DFT results

According to r²SCAN, rhombohedral Mg3Li2Si2 [R3m] has an avg. Bader vol. (Li) of 3.8 Å^3, an avg. Bader vol. (Mg) of 7.2 Å^3 and an avg. Bader vol. (Si) of 49.3 Å^3.

According to r²SCAN, monoclinic Sn3InSr3 [C2/m] has an avg. Bader vol. (Sr) of 22.5 Å^3, an avg. Bader vol. (In) of 31.6 Å^3 and an avg. Bader vol. (Sn) of 44.1 Å^3.